DFT results

According to PET-OMat-S (machine-learned potential), intermetallic Co₂CuAl (space group I4/mmm, tetragonal) has a unit cell volume of 92.97 Å³ and a number of atoms in the cell of 8.
At the HSE06 level, RbSr(CO₃)F (space group P6̄m2, hexagonal) shows a cell volume (Z = 1) of 117.8 Å³.
According to PBEsol, the calcium magnesium oxide Ca₃MgO₄ (space group Cmmm, orthorhombic) has a unit cell volume of 200.9 Å³ and a number of atoms in the cell of 16.
At the PBEsol level, Pt (platinum) (space group R3̄m, rhombohedral) shows a unit cell volume (hexagonal axes, 9 atoms) of 135.9 Å³ and a volume per atom of 15.10 Å³.